First-principles data

[PBEsol] InPS2Se2 (C2, No. 5): minimum interatomic distance = 2.054 Å